K2Sc2UTe6 in C2/m / r2SCAN+rVV10 / maximum sphere-projected spin moment: 2.15 Bohr magnetons
V6Zn7 in R-3m, #166 / r2SCAN meta-GGA / maximum sphere-projected spin moment: 2.16 Bohr magnetons
Ca2RhN2 in I4/mmm, #139 / r2SCAN meta-GGA / maximum sphere-projected spin moment: 0.43 Bohr magnetons
HfWMn in Imma, #74 / r2SCAN meta-GGA / maximum sphere-projected spin moment: 2.25 Bohr magnetons / total energy of the lowest non-AM ordering minus that of the lowest AM ordering: -223 meV per magnetic atom
LaYI5 in P21/m, #11 / r2SCAN+rVV10 / maximum sphere-projected spin moment: 0.20 Bohr magnetons
Sc12Co5Al in Immm, #71 / r2SCAN meta-GGA / maximum sphere-projected spin moment: 1.20 Bohr magnetons
RbGd3F10 in P63mc / r2SCAN meta-GGA / maximum sphere-projected spin moment: 6.86 Bohr magnetons / mean spin-splitting energy over the uppermost 1 eV of the occupied bands: 0.002 eV / mean spin-splitting energy over the first 1 eV of the unoccupied bands: 0.00 eV
MgMnPa2O8 in C2, #5 / r2SCAN meta-GGA / maximum sphere-projected spin moment: 2.51 Bohr magnetons